Computed values

Crystal	Space group	System	Method	Formation energy [eV per atom]
monoclinic Ga4Se3S	Cm, monoclinic	Cm order with 44% unlike pairs	r2SCAN+D3(BJ)	-0.72
tetragonal Fe4CoBe20Al5 intermetallic	I-4, tetragonal	-	DFT-r2SCAN	-0.22
monoclinic Mn3Cl7F	Cm, monoclinic	-	r2SCAN+U+rVV10	-1.50
hexagonal scandium aluminum silicide ScAlSi	P-62m, hexagonal	-	DFT-r2SCAN	-0.57
orthorhombic cesium plutonium chloride CsPuCl5	Immm, orthorhombic	-	r2SCAN+U	-2.13
orthorhombic Cu5Al intermetallic	Cmmm, orthorhombic	-	DFT-r2SCAN	-0.13
rhombohedral Ag3TeSe3Cl	R3m, rhombohedral	-	r2SCAN+rVV10	-0.20
monoclinic bismuth molybdenum oxide BiMoO4	C2/c, monoclinic	-	DFT-r2SCAN	-1.78